DFT results

Within PET-OMat-S+D3(BJ) (machine-learned potential), ordered AlP0.75As0.25 [R3m] is found to have a unit cell volume (hexagonal axes) of 500.4 Å³ and a number of atoms in the cell of 24.
Ba2Mg3Ga [R-3m] was studied in DFT-LDA, where its unit cell volume (hexagonal axes) equals 510.3 Å³, its number of formula units Z equals 3 and its volume per atom equals 28.35 Å³.
KMn3O6 [C2/m] was studied in r2SCAN+U, where its unit cell volume equals 283.4 Å³ and its number of atoms in the cell equals 20.
Within DFT (PBEsol), KYGe4 [P-3m1] is found to have a unit cell volume of 145.0 Å³, a number of atoms in the cell of 6 and a volume per atom of 24.16 Å³.
Within r2SCAN meta-GGA, AgBiF4 [P4/mmm] is found to have a unit cell volume of 91.08 Å³ and a number of formula units Z of 1.
Ho2NiB6P4 [Pbam] was studied in DFT (PBE), where its unit cell volume (26 atoms) equals 368.4 Å³.
Within r2SCAN meta-GGA, MgYIr2Ga2 [P-3m1] is found to have a unit cell volume of 105.6 Å³ and a number of formula units Z of 1.
Within r2SCAN meta-GGA, URhSi [Pnma] is found to have a unit cell volume (12 atoms) of 216.7 Å³ and a volume per atom of 18.06 Å³.
Within RPBE+D3, LiBr [F-43m] is found to have a unit cell volume (Z = 4) of 199.5 Å³.
TaPt [P4/mmm] was studied in r2SCAN meta-GGA, where its unit cell volume equals 32.24 Å³, its number of formula units Z equals 1 and its volume per atom equals 16.12 Å³.
ordered Ga0.5Al0.5N [Pmc2_1] was studied in DFT-LDA, where its unit cell volume equals 170.9 Å³ and its number of atoms in the cell equals 16.
Within r2SCAN+rVV10, Rb2CdTiS4 [Pmmn] is found to have a unit cell volume of 476.3 Å³ and a number of atoms in the cell of 16.
Within r2SCAN meta-GGA, antiperovskite Ca3GeN is found to have a unit cell volume (5 atoms) of 110.1 Å³.
Within r2SCAN+rVV10, PbTiO3 [R3m] is found to have a unit cell volume (hexagonal axes) of 185.5 Å³ and a number of atoms in the cell of 15.
YIn(PO4)2 [I-4m2] was studied in r2SCAN meta-GGA, where its unit cell volume equals 276.5 Å³ and its number of atoms in the cell equals 24.
alpha-Ga2O3 [R-3c] was studied in MACE-MPA-0 (machine-learned potential), where its unit cell volume (hexagonal axes, Z = 6) equals 298.8 Å³ and its volume per atom equals 9.960 Å³.